* CoPt [P63/mmc, no. 194]: EAM (force field) volume of the conventional unit cell 51.51 Å³, number of formula units Z 2, volume per atom 12.88 Å³